Simulation summary

Compound & Symmetry & Functional & Remark & Electronic contribution to the electro-optic coefficient r63 [pm/V] & Electronic contribution to the electro-optic coefficient r41 [pm/V] & Electronic contribution to the electro-optic coefficient r51 [pm/V] & Electronic contribution to the electro-optic coefficient r13 [pm/V] \\
\hline
Be2SnSiP4 & I-4 & r2SCAN meta-GGA & signs depend on the cell's orientation & -1.23 & -1.27 & 0.27 & 0.26 \\